First-principles data

rocksalt ZrC / DFT (r2SCAN) / avg. imaginary dielectric constant from band-to-band transitions (800–2500 nm): 25.1 / volume-normalized absorption cross-section of a small spherical particle in water, averaged over λ = 700–1350 nm: 6.4 μm² per μm³ / volume-normalized absorption cross-section of a small spherical particle in water, averaged over λ = 400–700 nm: 15.7 μm² per μm³